First-principles data

Calculations on CrCo<sub>2</sub>Ni<sub>9</sub> in No. 123 with r²SCAN yield a mean Bader charge (Cr) of 0.82 e, a mean Bader charge (Co) of 0.24 e and a mean Bader charge (Ni) of -0.14 e.

Calculations on MnRhSi in No. 46 with r²SCAN yield a magnetisation of 1.11 T and a spin polarisation at Fermi level of -33 %.

Calculations on holes in LaMg3Bi3 in R-3 with r²SCAN with spin–orbit coupling (remark: The undoped crystal's own electrons and holes change the coefficient by 10 μV/K or more up to 10¹⁸ per cm³ at 600 K and up to 10¹⁹ at 900 K, and the second set's often at heavier doping and lower temperature too. Those values hang on the gap, and on giving electrons and holes the same relaxation time. r2SCAN usually makes a gap too narrow. HSE06 gives these bands a gap of 0.48 eV) yield a Seebeck coefficient at 600 K (doping 1e+18 per cm³) of 342 μV/K, a Seebeck coefficient at 600 K (doping 1e+19 per cm³) of 323 μV/K, a Seebeck coefficient at 600 K (doping 1e+20 per cm³) of 145 μV/K and a Seebeck coefficient at 600 K (doping 1e+21 per cm³) of 43 μV/K.

Calculations on FeNbO4 in C2/m with r²SCAN+U yield a largest atomic moment of 3.93 μB, a magnetisation of 0.00 T and a lead of parallel spins over the best other order of -86 meV per magnetic atom.

Calculations on Ti<sub>2</sub>W in No. 164 with r²SCAN+SOC yield a density of states within about 0.4 eV of the Fermi level of 1.322 states/eV per atom.

Calculations on the trigonal Ca(OH)<sub>2</sub>(0001)/hexagonal Ru(0001) interface with r²SCAN+rVV10 (remark: an idealized interface; this method failed its lab check) yield an inverse interface capacitance with frozen ions of -1.1 m²/F and an added equivalent oxide thickness with frozen ions of -0.4 Å.

With LAK, we obtain for InGaN<sub>2</sub> in No. 166 (+1.6% biaxial strain in (10-10), no Poisson relaxation) an energy relative to the unstrained cell of 7.503 meV/atom and a mean in-plane stress, positive in tension of 6.718 GPa.

Calculations on Ba4Pt9In13 in P-6m2 with r²SCAN yield a nearest neighbours (Pt–In) of 2.70 Å, a nearest neighbours (Ba–In) of 3.54 Å and a nearest neighbours (Ba–Pt) of 3.55 Å.

With r²SCAN shifted to the HSE06 gap, we obtain for SnSi2O6 in C2/c a refractive index at 589 nm (along b) of 1.67, a refractive index at 589 nm (nearly perpendicular to the ab plane) of 1.68 and a refractive index at 589 nm (at 7° from a) of 1.69.

With r²SCAN with spin–orbit coupling, we obtain for electrons in the conduction band of kukharenkoite-(La) (Ba<sub>2</sub>La(CO<sub>3</sub>)<sub>3</sub>F) (remark: The electrons are so heavy that they may hop rather than move in bands, which the calculation assumes) a highest power factor over relaxation time (300 K) of 0.65 ×10¹⁰ W/(m K² s), a highest power factor over relaxation time (600 K) of 0.45 ×10¹⁰ W/(m K² s) and a highest power factor over relaxation time (900 K) of 0.39 ×10¹⁰ W/(m K² s).

Calculations on a (210)-oriented surface of perovskite cesium cadmium fluoride (outermost layer F (out of CdF<sub>2</sub>), subsurface Cs (out of CsF) and CdF<sub>2</sub>, from the bulk band edges) with HSE yield a surface electron affinity of 2.67 eV.

Calculations on Ni<sub>5</sub>Pt<sub>7</sub> in No. 6 with r²SCAN yield a magnetisation of 0.48 T and a spin polarisation at Fermi level of -38 %.

Calculations on a calcium monovacancy in Ca<sub>6</sub>GaN<sub>5</sub> in No. 193 with r²SCAN with HSE06 band edges (remark: further charges may be stable) yield a zero phonon line (electron capture at charge +3) of 1.03 eV, a relaxation energy (electron capture at charge +3) of 0.55 eV, a mean phonon energy (electron capture at charge +3) of 49 meV, a lower bound on the Huang Rhys factor (electron capture at charge +3) of 11.2, a classical barrier to nonradiative capture (electron capture at charge +3) of 0.10 eV and an emission peak if radiative (electron capture at charge +3) of 0.47 eV.

Calculations on Ba2Sc2O5 in Ima2 with r²SCAN+rVV10 yield a density of 5.08 g/cm³, an energy above competing phases of 41 meV/atom and a cohesive energy of 6.48 eV/atom.

With r²SCAN+rVV10, we obtain for SnTi<sub>2</sub>S<sub>2</sub>Se<sub>4</sub> in No. 5 a density of states within about 0.2 eV of the Fermi level of 0.139 states/eV per atom.

Calculations on CaYSn<sub>2</sub> in No. 38 with PET-OMAD-S (machine-learned potential) yield a volume of 27.6 Å³ per atom.